Calculations on Sn4PbGeSi2 [Cm] (+3% biaxial strain in the (001) plane) with r2SCAN meta-GGA yield a longest distance from Si to its first shell of neighbours of 2.739 Å and a strain normal to the (001) plane of -2.410 %.